According to SevenNet-0 (machine-learned potential), Sn2InAu2Ag [P-4m2, No. 115] has a unit cell volume of 145.8 Å³, a number of atoms in the cell of 6 and a volume per atom of 24.30 Å³.

According to DFT (r2SCAN), CoSc2 [I4/mcm, No. 140] has a cell volume (Z = 4) of 224.9 Å³.

At the DFT (r2SCAN) level, nickel hydride [Fm-3m, No. 225] shows a unit cell volume of 49.98 Å³ and a number of formula units Z of 4.

At the DFT (r2SCAN) level, Zn2Ba2OSe2F2 [I4/mmm, No. 139] shows a unit cell volume (18 atoms) of 346.9 Å³.

According to DFT-PBEsol, Al2LuN3 [Imm2, No. 44] has a unit cell volume of 146.4 Å³ and a number of formula units Z of 2.

At the DFT-PBE level, NbScBa2O6 [P4/mmm, No. 123] shows a volume of the conventional unit cell (10 atoms) of 145.1 Å³ and a volume per atom of 14.51 Å³.

At the DFT (r2SCAN) level, KMoF4 [C2/c] shows a cell volume (24 atoms) of 379.0 Å³.

At the r2SCAN+U level, magnesium fluoride [Fd-3m, No. 227] shows a unit-cell volume (24 atoms) of 635.8 Å³.

At the TPSS level, Li6NBr3 [P-3m1, No. 164] shows a cell volume V of 164.0 Å³ and a number of atoms in the cell of 10.

At the PET-OMat-S (machine-learned potential) level, germanium monosulfide [R3m, No. 160] shows a unit cell volume (hexagonal axes, 6 atoms) of 126.8 Å³ and a volume per atom of 21.12 Å³.

According to optB88-vdW, SrZnSn [P63/mmc] has a volume of the unit cell of 169.0 Å³ and a number of atoms in the cell of 6.

According to PET-OMAD-S (machine-learned potential), InMg2SbO6 [R3, No. 146] has a volume of the unit cell (hexagonal axes) of 339.3 Å³ and a number of formula units Z of 3.

According to DFT (r2SCAN), MgCaS2 [P4/mmm, No. 123] has a unit cell volume of 82.39 Å³ and a number of atoms in the cell of 4.

According to PET-OMAD-S (machine-learned potential), MgBa2SeO6 [Fm-3m, No. 225] has a unit-cell volume (Z = 4) of 500.6 Å³ and a volume per atom of 12.51 Å³.

According to r2SCAN+D3(BJ), AsSb3P2 [Cm, No. 8] has a conventional cell volume of 320.1 Å³, a number of formula units Z of 2 and a volume per atom of 26.68 Å³.

According to DFT (r2SCAN), Ru8ThNd7O24 [Pmm2, No. 25] has a volume of the conventional unit cell of 479.6 Å³ and a number of formula units Z of 1.

According to PBE+D3(BJ), Al2SeS [P-6m2] has a unit cell volume (8 atoms) of 183.5 Å³.

At the r2SCAN+D3(BJ) level, GaInSeTe [P63mc, No. 186] shows a cell volume V of 239.9 Å³ and a number of formula units Z of 2.

At the DFT (r2SCAN) level, CsRbLi3Br5 [Cm] shows a volume of the unit cell of 605.4 Å³ and a number of formula units Z of 2.

At the hybrid DFT (HSE06) level, Co5Mo3 [Cmmm, No. 65] shows a cell volume of 188.9 Å³ and a number of atoms in the cell of 16.

At the SevenNet-l3i5 (machine-learned potential) level, GaCoNa2O4 [C2/m, No. 12] shows a unit-cell volume (Z = 2) of 164.3 Å³.

According to SCAN, Ni4PtCoFe2 [Pmmm, No. 47] has a cell volume (Z = 1) of 90.71 Å³ and a volume per atom of 11.34 Å³.

At the DFT-PBE level, Ni3V3Ta6C2 [Imm2, No. 44] shows a cell volume V (56 atoms) of 767.2 Å³.

At the DFT (LDA) level, Al3AsSb2 [Imm2, No. 44] shows a volume of the conventional unit cell of 318.4 Å³ and a number of formula units Z of 2.

According to PET-MAD-S 1.6+D3(BJ) (machine-learned potential), PSe2S3F [P1, No. 1] has a volume of the unit cell (7 atoms) of 174.8 Å³.

At the SevenNet-0 (machine-learned potential) level, Zr2CaBaO6 [P4/mmm, No. 123] shows a volume of the conventional unit cell of 149.1 Å³ and a number of formula units Z of 1.

According to DFT (r2SCAN), RuCeSi3 [I4mm, No. 107] has a unit-cell volume (10 atoms) of 174.9 Å³.

At the DFT (r2SCAN) level, BiAlHf3N2 [Pmma, No. 51] shows a unit cell volume of 456.7 Å³, a number of atoms in the cell of 28 and a volume per atom of 16.31 Å³.

At the r2SCAN+rVV10 level, Sn2InLu [P4/mmm, No. 123] shows a volume of the unit cell of 97.28 Å³, a number of atoms in the cell of 4 and a volume per atom of 24.32 Å³.

According to r2SCAN+rVV10, ThTe2 [P-3m1] has a volume of the unit cell (3 atoms) of 120.1 Å³.

At the HSE12s level, ZrGa2-type Al2Ti shows a unit cell volume of 187.7 Å³, a number of formula units Z of 4 and a volume per atom of 15.64 Å³.

At the r2SCAN+rVV10 level, Cd4TeSe3 [Pmm2, No. 25] shows a volume of the unit cell of 238.7 Å³, a number of formula units Z of 1 and a volume per atom of 29.84 Å³.